First-principles data

crystal & symmetry & functional & cell volume V [Å³] & number of formula units Z & volume per atom [Å³] \\
\hline
ZrAlMoN$_{3}$ & I4mm & r2SCAN & 123.1 & 2 & 10.26 \\